Computed values

At the PBEsol level, PbMn6Te7 (R3m) (remark: doubtful) shows a unit cell volume (hexagonal axes) of 1342 Å³, a number of atoms in the cell of 42 and a volume per atom of 31.95 Å³.
At the r²SCAN+rVV10 level, Cs4CaBr6 (R-3c) shows a unit cell volume (hexagonal axes, 66 atoms) of 2710 Å³ and a volume per atom of 41.06 Å³.
At the PET-OMAD-S (machine-learned potential) level, Ti8V4Pd3Au (Cm) shows a cell volume V of 476.1 Å³ and a number of atoms in the cell of 32.
According to PET-OMat-S (machine-learned potential), Au3AgGeSb3 (Pm-3m, No. 221) has a cell volume of 184.7 Å³ and a number of atoms in the cell of 8.
According to r2SCAN, RbCsPo2O5 (Amm2, No. 38) has a cell volume V of 370.1 Å³ and a number of formula units Z of 2.
According to r2SCAN, HfBaSb2 (C2/m, No. 12) has a unit cell volume of 258.6 Å³ and a number of atoms in the cell of 8.
At the PBEsol level, Bi3Cu4Sr4Sb (Imm2, No. 44) shows a unit cell volume (24 atoms) of 631.8 Å³.
At the r²SCAN+rVV10 level, SnZrTe4 (P-3m1, No. 164) shows a volume of the unit cell of 191.7 Å³, a number of atoms in the cell of 6 and a volume per atom of 31.96 Å³.